With GGA-PBEsol, we obtain for KLiSe₂Zn (space group I4̄m2, no. 119) a unit cell volume (Z = 2) of 224.0 Å³.

With DFT-LDA, we obtain for w-BN (space group P6₃mc, no. 186) a unit cell volume (4 atoms) of 23.02 Å³.

Calculations on BaGe₂PdSi (space group I4mm, no. 107) with MACE-MPA-0 (machine-learned potential) yield a unit cell volume (10 atoms) of 216.7 Å³ and a volume per atom of 21.67 Å³.

With GGA-PBEsol, we obtain for CdNa₂RaSb₂ (space group Pmc2₁, no. 26) a unit cell volume of 378.7 Å³, a number of atoms in the cell of 12 and a volume per atom of 31.56 Å³.

With vdW-DF-C09, we obtain for Ba₂GeSiSr₂ (space group P4̄m2, no. 115) a unit cell volume of 231.1 Å³ and a number of atoms in the cell of 6.

With r2SCAN meta-GGA, we obtain for COs₂SiTh (space group Cmcm, no. 63) a unit cell volume (Z = 4) of 319.0 Å³.

With MACE-MPA-0 (machine-learned potential), we obtain for AsGa₆N₃P₂ (space group Pmm2, no. 25) a unit cell volume (Z = 1) of 195.8 Å³ and a volume per atom of 16.32 Å³.

Calculations on CsNa₂Se₃TaTe (space group Cm, no. 8) with WC yield a unit cell volume of 512.9 Å³ and a number of atoms in the cell of 16.

Calculations on TlZr₃ (space group Pm3̄n, no. 223) with SevenNet-0 (machine-learned potential) yield a unit cell volume of 184.3 Å³ and a number of atoms in the cell of 8.

Calculations on La₂O₆ScTi (space group Fm3̄m, no. 225) with MACE-MPA-0 (machine-learned potential) yield a unit cell volume of 512.2 Å³ and a number of formula units Z of 4.

With GGA-PBE, we obtain for NiRu₅ (space group P3̄m1, no. 164) a unit cell volume (12 atoms) of 160.9 Å³.

Calculations on LiSSe₆SiY₃ (space group P6₃, no. 173) with r2SCAN+rVV10 yield a unit cell volume (Z = 2) of 531.8 Å³.

With vdW-DF3-opt1, we obtain for AlBN₂ (space group Pmn2₁, no. 31) a unit cell volume (Z = 2) of 64.52 Å³.

With r2SCAN meta-GGA, we obtain for AlB2-type B₂Ti (space group P6/mmm, no. 191) a unit cell volume of 25.62 Å³ and a number of atoms in the cell of 3.

With GGA-PBEsol, we obtain for HgP₄ (space group P4₁2₁2, no. 92) a unit cell volume of 410.3 Å³, a number of formula units Z of 4 and a volume per atom of 20.51 Å³.

With DFT-LDA, we obtain for 1T-VTe2 (space group P-3m1) a unit cell volume (Z = 1) of 67.96 Å³.